Compound & Space group & Method & Fe–I nearest-neighbor distance [Å] & Cd–I nearest-neighbor distance [Å] \\
\hline
CdFeI4 & I-4, No. 82 & r2SCAN+U+rVV10 & 2.66 & 2.80 \\